First-principles data

Gd2HfO5 in C2/c | r2SCAN | constant-volume heat capacity at 50 K 35.2 J/(mol K) | constant-volume heat capacity at 100 K 78.4 J/(mol K) | constant-volume heat capacity at 200 K 134.4 J/(mol K) | constant-volume heat capacity at 298 K 161.6 J/(mol K) | constant-volume heat capacity at 600 K 188.0 J/(mol K) | constant-volume heat capacity at 1000 K 195.2 J/(mol K)
lithium thioantimonite (Li3SbS3) in Pna2_1 | r2SCAN | constant-volume heat capacity at 50 K 36.4 J/(mol K) | constant-volume heat capacity at 100 K 83.3 J/(mol K) | constant-volume heat capacity at 200 K 136.5 J/(mol K) | constant-volume heat capacity at 298 K 154.7 J/(mol K) | constant-volume heat capacity at 600 K 169.4 J/(mol K) | constant-volume heat capacity at 1000 K 172.9 J/(mol K)
HfNbSn in I4mm | PBEsol+DMFT | Sommerfeld coefficient γ 8.325 mJ/(mol K²)
HfV3N2 in Amm2, on the lattice of HfZr3N2 | PBEsol+DMFT | Sommerfeld coefficient γ 54.924 mJ/(mol K²)
a-As50Sn10Sb7Te33 | r2SCAN+rVV10 (remark: a learned potential made the glass) | phonon entropy Sph (T = 300 K) 5.39 k_B per atom | vibrational zero-point energy 22.0 meV atom⁻¹
Zr2Zn3 in Cmcm | r2SCAN | energy above the hull (EAH) 44 meV atom⁻¹ | energy of cohesion 3.47 eV per atom | Fermi-level density of states 0.69 per eV per atom | unrenormalised electronic heat capacity coefficient 8.15 mJ/(mol K²) | mass density 7.08 g cm⁻³
CsV3O6(SeO3)2 in P6_3 | r2SCAN | constant-volume heat capacity at 50 K 61 J/(mol K) | constant-volume heat capacity at 100 K 140 J/(mol K) | constant-volume heat capacity at 200 K 261 J/(mol K) | constant-volume heat capacity at 298 K 328 J/(mol K) | constant-volume heat capacity at 600 K 407 J/(mol K) | constant-volume heat capacity at 1000 K 432 J/(mol K)
CsPt2Se3 in R-3m | r2SCAN+rVV10 | constant-volume heat capacity at 50 K 59.4 J/(mol K) | constant-volume heat capacity at 100 K 105.0 J/(mol K) | constant-volume heat capacity at 200 K 135.0 J/(mol K) | constant-volume heat capacity at 298 K 142.8 J/(mol K) | constant-volume heat capacity at 600 K 148.2 J/(mol K) | constant-volume heat capacity at 1000 K 148.8 J/(mol K)